DFT results

tetragonal Ag1 H2 Zr2 (No. 139) by r2SCAN meta-GGA -> conventional cell volume 135.9 Å³, number of formula units Z 2
monoclinic Au1 Cs1 F2 O1 (No. 11) by HSE06 hybrid DFT -> volume of the unit cell (Z = 2) 241.8 Å³